DFT results

Na2MnV2S6 [C2/m] by r²SCAN → energy above hull 4 meV/atom, cohesive energy 4.14 eV/atom, states at Fermi level 0.23 per eV per atom, unenhanced Sommerfeld coefficient 6.1 mJ/(mol K²), density 3.10 g/cm³
TiCuSn [P63mc] by r²SCAN → isochoric heat capacity (50 K) 21.9 J/(mol K), isochoric heat capacity (100 K) 48.6 J/(mol K), isochoric heat capacity (200 K) 66.3 J/(mol K), isochoric heat capacity (298 K) 70.8 J/(mol K), isochoric heat capacity (600 K) 73.8 J/(mol K), isochoric heat capacity (1000 K) 74.4 J/(mol K)
Ti2As [Pnma] by r²SCAN → energy above hull 0.0 meV/atom, cohesive energy 5.02 eV/atom, states at Fermi level 0.78 per eV per atom, unenhanced Sommerfeld coefficient 5.55 mJ/(mol K²), density 5.93 g/cm³
LaGeSi [Imma] by r²SCAN → energy above hull 17 meV/atom, cohesive energy 4.88 eV/atom, states at Fermi level 0.47 per eV per atom, unenhanced Sommerfeld coefficient 3.36 mJ/(mol K²), density 5.79 g/cm³